First-principles data

a search for surface states (r²SCAN) predicts that Cu2BeSiTe4 (I-4) (face: (1 0 2)) has a calculated total extent of surface states into the band gap of 0.81 eV.